First-principles data

TiPt3Cu2 (space group Cmmm) / r2SCAN / imaginary part of the interband dielectric function at 3 eV 22 / imaginary part of the interband dielectric function at 5 eV 7.0
Y-Mg-Pd compound Y2Mg3Pd2 (space group C2/m, monoclinic) / r2SCAN / imaginary part of the interband dielectric function at 0.5 eV 74 / imaginary part of the interband dielectric function at 0.75 eV 57 / imaginary part of the interband dielectric function at 1 eV 38 / imaginary part of the interband dielectric function at 1.25 eV 27 / imaginary part of the interband dielectric function at 1.5 eV 22 / imaginary part of the interband dielectric function at 2 eV 13